DFT results

At the r2SCAN+rVV10 level, monoclinic GaTe (No. 12) shows a u_rms(Ga) along a at 298 K of 0.132 Å, an rms displacement of Ga along the b axis at 298 K of 0.117 Å, a u_rms,∥c(Ga, 298 K) of 0.127 Å, a u_rms(Te) along a at 298 K of 0.130 Å, an rms displacement of Te along the b axis at 298 K of 0.109 Å and a u_rms,∥c(Te, 298 K) of 0.122 Å. According to r2SCAN, AgIrAsO6 (No. 163) has a Bader volume averaged over Ag sites of 15.9 Å^3, a Bader volume averaged over Ir sites of 11.2 Å^3, a Bader volume averaged over As sites of 6.2 Å^3 and a Bader volume averaged over O sites of 12.1 Å^3.